DFT results

r²SCAN+rVV10 run on PuB2O6 [#5] finished: in-plane mh* = 3.2 m_0, density of states effective mass of holes = 6.7 m_0, effective density of states in the valence band at 300 K = 4.4e+20 per cm³, VB1–VB2 splitting in the spin channel of the VBM = 0.12 eV, E_VBM − E_VBM(opposite spin) = 0.57 eV